{"compound": "ZnBeSi2N4", "space_group": "Pc", "system": "temperature: 300, grain: 50, mass of: Zn, mass: 28.0", "method": "Boltzmann equation in r²SCAN, with Zn's mass set to 28", "mean lattice thermal conductivity at 300 K by the Boltzmann equation in r2SCAN, with one element's mass changed [W/(m K)]": 55.42, "lattice thermal conductivity in its best direction at 300 K by the Boltzmann equation in r2SCAN, with one element's mass changed [W/(m K)]": 64.21, "lattice thermal conductivity in its worst direction at 300 K by the Boltzmann equation in r2SCAN, with one element's mass changed [W/(m K)]": 48.78, "ratio of the best direction's lattice thermal conductivity to the worst's at 300 K by the Boltzmann equation in r2SCAN, with one element's mass changed": 1.32, "mean lattice thermal conductivity with one isotope of each element at 300 K by the Boltzmann equation in r2SCAN, with one element's mass changed [W/(m K)]": 56.91, "mean width of the phonons, as a share of their frequency, at 300 K by the Boltzmann equation in r2SCAN, with one element's mass changed [%]": 0.41}
{"compound": "Sc6NpO12", "space_group": "R-3", "system": "temperature: 300, grain: 50, mass of: Sc, mass: 164.9", "method": "Boltzmann equation in r²SCAN, with Sc's mass set to 164.9", "remark": "without scattering by spins", "mean lattice thermal conductivity at 300 K by the Boltzmann equation in r2SCAN, with one element's mass changed [W/(m K)]": 5.22, "lattice thermal conductivity in its best direction at 300 K by the Boltzmann equation in r2SCAN, with one element's mass changed [W/(m K)]": 6.27, "lattice thermal conductivity in its worst direction at 300 K by the Boltzmann equation in r2SCAN, with one element's mass changed [W/(m K)]": 4.70, "ratio of the best direction's lattice thermal conductivity to the worst's at 300 K by the Boltzmann equation in r2SCAN, with one element's mass changed": 1.33, "mean lattice thermal conductivity with one isotope of each element at 300 K by the Boltzmann equation in r2SCAN, with one element's mass changed [W/(m K)]": 5.23, "lattice thermal conductivity along a at 300 K by the Boltzmann equation in r2SCAN, with one element's mass changed [W/(m K)]": 4.70}
{"compound": "BaHfSi3O9", "space_group": "P-6c2", "system": "temperature: 300, mass of: Ba, mass: 40.0", "method": "Boltzmann equation in r²SCAN, with Ba's mass set to 40", "mean lattice thermal conductivity at 300 K by the Boltzmann equation in r2SCAN, with one element's mass changed [W/(m K)]": 3.66, "lattice thermal conductivity in its best direction at 300 K by the Boltzmann equation in r2SCAN, with one element's mass changed [W/(m K)]": 4.89, "lattice thermal conductivity in its worst direction at 300 K by the Boltzmann equation in r2SCAN, with one element's mass changed [W/(m K)]": 3.05, "ratio of the best direction's lattice thermal conductivity to the worst's at 300 K by the Boltzmann equation in r2SCAN, with one element's mass changed": 1.60, "mean lattice thermal conductivity with one isotope of each element at 300 K by the Boltzmann equation in r2SCAN, with one element's mass changed [W/(m K)]": 3.72, "mean width of the phonons, as a share of their frequency, at 300 K by the Boltzmann equation in r2SCAN, with one element's mass changed [%]": 1.79}
{"compound": "monoclinic aluminum niobate", "space_group": "C2/m", "system": "temperature: 300, mass of: Nb, mass: 27.0", "method": "Boltzmann equation in r²SCAN, with Nb's mass set to 27", "mean lattice thermal conductivity at 300 K by the Boltzmann equation in r2SCAN, with one element's mass changed [W/(m K)]": 18.65, "lattice thermal conductivity in its best direction at 300 K by the Boltzmann equation in r2SCAN, with one element's mass changed [W/(m K)]": 20.41, "lattice thermal conductivity in its worst direction at 300 K by the Boltzmann equation in r2SCAN, with one element's mass changed [W/(m K)]": 16.43, "ratio of the best direction's lattice thermal conductivity to the worst's at 300 K by the Boltzmann equation in r2SCAN, with one element's mass changed": 1.24, "mean lattice thermal conductivity with one isotope of each element at 300 K by the Boltzmann equation in r2SCAN, with one element's mass changed [W/(m K)]": 18.68, "mean width of the phonons, as a share of their frequency, at 300 K by the Boltzmann equation in r2SCAN, with one element's mass changed [%]": 1.23}
{"compound": "chalcopyrite copper aluminum disulfide", "system": "temperature: 300, mass of: Cu, mass: 27.0", "method": "Boltzmann equation in r²SCAN, with Cu's mass set to 27", "mean lattice thermal conductivity at 300 K by the Boltzmann equation in r2SCAN, with one element's mass changed [W/(m K)]": 12.91, "lattice thermal conductivity in its best direction at 300 K by the Boltzmann equation in r2SCAN, with one element's mass changed [W/(m K)]": 13.44, "lattice thermal conductivity in its worst direction at 300 K by the Boltzmann equation in r2SCAN, with one element's mass changed [W/(m K)]": 12.64, "ratio of the best direction's lattice thermal conductivity to the worst's at 300 K by the Boltzmann equation in r2SCAN, with one element's mass changed": 1.06, "mean lattice thermal conductivity with one isotope of each element at 300 K by the Boltzmann equation in r2SCAN, with one element's mass changed [W/(m K)]": 12.95, "mean width of the phonons, as a share of their frequency, at 300 K by the Boltzmann equation in r2SCAN, with one element's mass changed [%]": 1.80}